Calculated properties

FeNiPtCu (I-4m2, #119) was studied in r²SCAN, where its mean Bader basin volume (Fe) equals 10.0 Å³, its mean Bader basin volume (Ni) equals 11.2 Å³, its mean Bader basin volume (Pt) equals 17.9 Å³ and its mean Bader basin volume (Cu) equals 10.7 Å³.

TlAgSnS3 (Pnma, #62) was studied in r²SCAN, where its mean Bader basin volume (Tl) equals 30.0 Å³, its mean Bader basin volume (Ag) equals 20.9 Å³, its mean Bader basin volume (Sn) equals 15.1 Å³ and its mean Bader basin volume (S) equals 25.9 Å³.

Co4Ni8Cu (C2/m, #12) was studied in r²SCAN, where its mean Bader basin volume (Co) equals 10.5 Å³, its mean Bader basin volume (Ni) equals 10.8 Å³ and its mean Bader basin volume (Cu) equals 10.7 Å³.

HfCoIrGa (F-43m, #216) was studied in r²SCAN, where its mean Bader basin volume (Hf) equals 12.0 Å³, its mean Bader basin volume (Co) equals 13.1 Å³, its mean Bader basin volume (Ir) equals 21.6 Å³ and its mean Bader basin volume (Ga) equals 12.6 Å³.

Sc8C3NSe3 (R-3m, #166) was studied in r²SCAN, where its mean Bader basin volume (Sc) equals 11.4 Å³, its mean Bader basin volume (C) equals 19.9 Å³, its mean Bader basin volume (N) equals 16.3 Å³ and its mean Bader basin volume (Se) equals 27.4 Å³.

Rb2Mg2O3 (P2_1/c, #14) was studied in r²SCAN, where its mean Bader basin volume (Rb) equals 22.7 Å³, its mean Bader basin volume (Mg) equals 5.4 Å³ and its mean Bader basin volume (O) equals 18.7 Å³.

Within r²SCAN, Ba21Si2O5 (Fd-3m, #227) is found to have a mean Bader basin volume (Ba) of 44.9 Å³, a mean Bader basin volume (Si) of 53.9 Å³ and a mean Bader basin volume (O) of 16.4 Å³.

Within r2SCAN+rVV10, In6SnI8 (R-3, #148) is found to have a mean Bader basin volume (In) of 31.4 Å³, a mean Bader basin volume (Sn) of 24.0 Å³ and a mean Bader basin volume (I) of 47.4 Å³.

Within r2SCAN+rVV10, Cs3KTh2S6 (C2/m, #12) is found to have a mean Bader basin volume (Cs) of 38.1 Å³, a mean Bader basin volume (K) of 21.0 Å³, a mean Bader basin volume (Th) of 21.7 Å³ and a mean Bader basin volume (S) of 35.2 Å³.

Within r²SCAN, LaZnF5 (C2/c, #15) is found to have a mean Bader basin volume (La) of 18.8 Å³, a mean Bader basin volume (Zn) of 8.7 Å³ and a mean Bader basin volume (F) of 16.6 Å³.

Ba7Al4Sn9 (Fmm2) was studied in r²SCAN, where its mean Bader basin volume (Ba) equals 31.1 Å³, its mean Bader basin volume (Al) equals 18.9 Å³ and its mean Bader basin volume (Sn) equals 43.9 Å³.

Within r²SCAN, RhAg4Zn5 (P4/mmm, #123) is found to have a mean Bader basin volume (Rh) of 16.7 Å³, a mean Bader basin volume (Ag) of 17.7 Å³ and a mean Bader basin volume (Zn) of 12.6 Å³.

Within r²SCAN, TaMnB (Pmma) is found to have a mean Bader basin volume (Ta) of 12.2 Å³, a mean Bader basin volume (Mn) of 11.1 Å³ and a mean Bader basin volume (B) of 9.7 Å³.

Ca3Sn (P6_3/m, #176) was studied in r²SCAN, where its mean Bader basin volume (Ca) equals 18.6 Å³ and its mean Bader basin volume (Sn) equals 60.5 Å³.

PbUS3 (Pnma, #62) was studied in r2SCAN+rVV10, where its mean Bader basin volume (Pb) equals 26.8 Å³, its mean Bader basin volume (U) equals 19.8 Å³ and its mean Bader basin volume (S) equals 29.4 Å³.

Within r²SCAN, Na2(UO2)3(P2O7)2 (P-1, #2) is found to have a mean Bader basin volume (Na) of 8.9 Å³, a mean Bader basin volume (U) of 14.9 Å³, a mean Bader basin volume (P) of 2.8 Å³ and a mean Bader basin volume (O) of 16.7 Å³.

Within r²SCAN, BaAg2Al2 (I4/mmm, #139) is found to have a mean Bader basin volume (Ba) of 27.2 Å³, a mean Bader basin volume (Ag) of 30.9 Å³ and a mean Bader basin volume (Al) of 15.4 Å³.

Within r²SCAN, La2Ti2O7 (P21) is found to have a mean Bader basin volume (La) of 17.7 Å³, a mean Bader basin volume (Ti) of 7.0 Å³ and a mean Bader basin volume (O) of 13.0 Å³.

Within r2SCAN+U+rVV10, MnOF2 (C2/m) is found to have a mean Bader basin volume (Mn) of 10.7 Å³, a mean Bader basin volume (O) of 15.6 Å³ and a mean Bader basin volume (F) of 15.2 Å³.

Ru2HfSi (Fm-3m, #225) was studied in r²SCAN, where its mean Bader basin volume (Ru) equals 16.9 Å³, its mean Bader basin volume (Hf) equals 11.4 Å³ and its mean Bader basin volume (Si) equals 12.9 Å³.

Within r²SCAN, Zr12AuAl3 (P4/mmm) is found to have a mean Bader basin volume (Zr) of 19.4 Å³, a mean Bader basin volume (Au) of 29.7 Å³ and a mean Bader basin volume (Al) of 24.3 Å³.

LaAlSi (I-4m2) was studied in r²SCAN, where its mean Bader basin volume (La) equals 23.5 Å³, its mean Bader basin volume (Al) equals 15.7 Å³ and its mean Bader basin volume (Si) equals 28.2 Å³.

Rb3K2AgBr6 (C2/m) was studied in r2SCAN+rVV10, where its mean Bader basin volume (Rb) equals 29.1 Å³, its mean Bader basin volume (K) equals 21.5 Å³, its mean Bader basin volume (Ag) equals 22.5 Å³ and its mean Bader basin volume (Br) equals 43.9 Å³.

Sr2Ag3Ga2 (Cmcm, #63) was studied in r²SCAN, where its mean Bader basin volume (Sr) equals 20.1 Å³, its mean Bader basin volume (Ag) equals 28.2 Å³ and its mean Bader basin volume (Ga) equals 22.1 Å³.

C24H24N2O2 (P-1) was studied in r2SCAN+rVV10, where its mean Bader basin volume (C) equals 9.0 Å³, its mean Bader basin volume (H) equals 6.7 Å³, its mean Bader basin volume (O) equals 17.8 Å³ and its mean Bader basin volume (N) equals 21.2 Å³.

CsCaBiO3 (P2_1/m, #11) was studied in r2SCAN+rVV10, where its mean Bader basin volume (Cs) equals 37.6 Å³, its mean Bader basin volume (Ca) equals 13.0 Å³, its mean Bader basin volume (Bi) equals 26.6 Å³ and its mean Bader basin volume (O) equals 18.1 Å³.

Within r2SCAN+rVV10, Sr4SbPO (I4mm, #107) is found to have a mean Bader basin volume (Sr) of 20.2 Å³, a mean Bader basin volume (Sb) of 56.3 Å³, a mean Bader basin volume (P) of 45.5 Å³ and a mean Bader basin volume (O) of 16.5 Å³.

Within r2SCAN+rVV10, C12H12I2N2Zn (C2/c, #15) is found to have a mean Bader basin volume (N) of 13.5 Å³, a mean Bader basin volume (H) of 6.6 Å³, a mean Bader basin volume (Zn) of 13.3 Å³, a mean Bader basin volume (C) of 10.2 Å³ and a mean Bader basin volume (I) of 53.6 Å³.

Within r²SCAN, BaMg4Ag2 (R-3m, #166) is found to have a mean Bader basin volume (Ba) of 33.3 Å³, a mean Bader basin volume (Mg) of 11.3 Å³ and a mean Bader basin volume (Ag) of 52.3 Å³.

LaIrSn (Pnma, #62) was studied in r²SCAN, where its mean Bader basin volume (La) equals 21.5 Å³, its mean Bader basin volume (Ir) equals 26.9 Å³ and its mean Bader basin volume (Sn) equals 21.4 Å³.

Hf3FeN (Cmcm, #63) was studied in r²SCAN, where its mean Bader basin volume (Hf) equals 14.9 Å³, its mean Bader basin volume (Fe) equals 21.3 Å³ and its mean Bader basin volume (N) equals 12.0 Å³.

Within r2SCAN+rVV10, C6H8Cl2N4S2 (P21/c) is found to have a mean Bader basin volume (C) of 9.1 Å³, a mean Bader basin volume (H) of 3.5 Å³, a mean Bader basin volume (N) of 14.1 Å³, a mean Bader basin volume (S) of 22.3 Å³ and a mean Bader basin volume (Cl) of 33.6 Å³.